Computed values

| compound | space group | case | method | remark | result |
|---|---|---|---|---|---|
| La4Ag3Cu | P4/mmm | - | DFT-r2SCAN | - | lattice constant a 3.767 Å; lattice constant c 15.12 Å; density 7.297 g/cm³; mean distance to the nearest neighbour 3.245 Å; mean distance from Cu to its 8 nearest neighbours 3.176 Å |
| Al4Co3Pt | P4/mmm | - | DFT-PBEsol | - | elastic constant C33 268.7 GPa; elastic constant C44 123.6 GPa; Poisson's ratio (Hill average) 0.268; longitudinal speed of sound in a polycrystal 6.421 km/s; transverse speed of sound in a polycrystal 3.616 km/s; elastic Debye temperature 522.9 K |
| Al3GaO6 | R-3 | N on the O site, at (0.01, 0.71, 0.37), Wyckoff 18f, defect E_form minimized over allowed chemical potentials | r²SCAN with HSE06 band edges | further charges may be stable | formation energy with Fermi level at valence band top (charge +3) -0.43 eV; formation energy with Fermi level at valence band top (charge +1) 1.78 eV; formation energy with Fermi level at valence band top (charge 0) 3.07 eV; formation energy with Fermi level at valence band top (charge -1) 5.85 eV |
| AlGaHgSe4 | I-4 | - | r²SCAN+rVV10 | - | electrons per atom (filled shells, Se 4p) 4.6; band centre from the valence band top (filled shells, Se 4p) -2.13 eV |
| Sn2ZrScBa2 | P-4m2 | - | r²SCAN+rVV10 | - | largest atomic moment 0.88 μB; magnetisation 0.00 T; size of the spin polarisation at Fermi level 0.00 %; lead of parallel spins over the best other order -12 meV per magnetic atom |
| Mg4Te3Se | P-4m2 | mobile holes (h⁺) | HSE06 + SOC | - | highest power factor over relaxation time (with a coefficient of at least 100 microvolt per K, 300 K) 6.6 ×10¹⁰ W/(m K² s) |
| WPtCu | P4/nmm | - | DFT-r2SCAN | - | unscreened plasma energy of free electrons 5.19 eV; least unscreened plasma energy over polarisations 3.64 eV; plasmonic quality −ε1/ε2 at 633 nm 0.07; sunlight absorbed by an opaque piece 36 %; daylight through a 10 nm film 14 %; width of hyperbolic range 0.00 eV |
| ZnMg2S3 | Cc | interstitial H atom | DFT-HSE06 | - | transition level above valence band (+1/-1) 2.37 eV; transition level below conduction band (+1/-1) 1.73 eV |
| CaAgZn2F8 | I-4m2 | - | DFT-r2SCAN | - | hole mass (in the ab plane) 7.7 m_e |
| ZnHg2MgCd2S6 | Cm | biaxial ε∥ = -3%, (001) plane | DFT-HSE06 | - | calculated smallest direct gap 1.816 eV |
| Ga2InAsSb2 | I-4m2 | - | PET-MAD-S 1.6 (machine-learned potential) | without LO-TO splitting | top optical phonon 237 cm-1 |
| SrBa3F8 | I4/mmm | - | DFT-r2SCAN | - | mean Bader basin volume (Ba) 24.0 Å³; mean Bader basin volume (Sr) 17.1 Å³; mean Bader basin volume (F) 16.4 Å³ |
| Cu5Co | Cmmm | - | DFT-HSE06 | - | density of states within about 0.2 eV of the Fermi level 0.246 states/eV per atom; spin polarisation near the Fermi level -8.58 %; largest spin moment on one atom 2.000 μB |
| Zr3O3N2 | Cm | - | DFT-r2SCAN | - | isochoric specific heat at 298 K 0.429 J/(g K) |
| Ni2HfSc | Fm-3m | - | DFT-r2SCAN | - | states at the Fermi level 0.75 per eV per atom |
| L10 IrMn | P4/mmm | isolated Hf solute atom | DFT-r2SCAN | it replaces Mn; with a chemical potential of -0.91 eV for the replaced atom | heat of solution from its element -1.59 eV |
| ZnMgTe2 | P-4m2 | Zn vacancy | r²SCAN+rVV10 with HSE06 band edges | further charges may be stable | unpaired electrons (charge +2) 0.00; unpaired electrons (charge -1) 1; unpaired electrons (charge -2) 0.00 |
| Fe4TiSi3 | P4/mmm | 300 K | DFT-r2SCAN | - | lattice thermal conductivity within one 100 nm grain (a) 30 W/(m K); lattice thermal conductivity within one 100 nm grain (b) 30 W/(m K); lattice thermal conductivity within one 100 nm grain (c) 28 W/(m K) |
| In3AuPt2Y3 | P-62m | - | DFT-PBEsol | - | volume 21.4 Å³/atom |
| Ag6BrCl5 | P3m1 | - | r²SCAN+rVV10 | - | mean electron mass 0.30 m_e |
| CaCu5Al7 | Imm2 | (011) surface, ending in Al over Al and 2 Al and, on the other side, ending in CaCu2 over CuAl | DFT-r2SCAN | - | mean surface energy 1.46 J/m²; mean tensile surface stress averaged over directions 1.7 N/m |
| Ag3P11 | Cm | at 600 K | DFT-r2SCAN | - | median free path (heat carriers) 44 nm; median speed (heat carriers) 2.6 km/s; median lifetime (heat carriers) 14 ps |
| CuY2KS4 | Cmcm | - | DFT-r2SCAN | - | strongest infrared line 201 cm-1; strongest infrared line's intensity 990 km/mol; total infrared intensity 3355 km/mol; highest polar longitudinal frequency 341 cm-1 |
| Pm-3m YAg(110) on P3221 SiO2(10-10) | - | - | r²SCAN+rVV10 | - | shortest distance across 2.04 Å |